With r²SCAN, we obtain for the (0001) facet of KZr₂N₃ (P3̄m1) a work function of 1.62 eV. With r²SCAN with HSE06 band edges, we obtain for interstitial Mo in ceria (CeO2) (Fm-3m) (remark: further charges may be stable) a transition level above valence band (+6/+4) of 1.14 eV, a transition level below conduction band (+6/+4) of 2.38 eV, a transition level above valence band (+4/+3) of 1.73 eV, a transition level below conduction band (+4/+3) of 1.78 eV, a transition level above valence band (+3/+2) of 1.75 eV and a transition level below conduction band (+3/+2) of 1.77 eV. Calculations on the 119Sn nuclear gamma resonance (NGR) spectrum of ZnCoSnF₆ (P312) with r²SCAN yield an isomer shift against CaSnO3 or SnO2 (Sn) of 4.59 mm/s, a quadrupole splitting (Sn) of 0.15 mm/s, a field gradient Vzz (Sn) of -1.77 ×10²¹ V/m² and a field gradient's asymmetry (Sn) of 0.00. Calculations on TiRhPtAu (I-4m2) with r²SCAN yield a formation energy of -0.65 eV/atom.